Calculated properties

At the PBEsol level, ZnNaAsO4 (#82) shows a unit cell volume (14 atoms) of 201.4 Å³.
According to PBE, the vanadium iron nitride VFe3N (#221) (remark: doubtful) has a unit cell volume (Z = 1) of 53.27 Å³.